Calculated properties

Sc2SnO2 (I4/mmm, no. 139) was studied in r²SCAN+rVV10, for the best-conducting or the mean polarisation (remark: above a zero of ε1 at 2.49 eV that is too damped to count), where its lowest plasmon energy (best-conducting or mean polarization) equals 13.24 eV. Within PBEsol, for the best-conducting or the mean polarisation, Nb3Pd (Cmmm) (wavelength: 555, thickness: 200) is found to have a lowest plasmon energy (best-conducting or mean polarization) of 11.99 eV.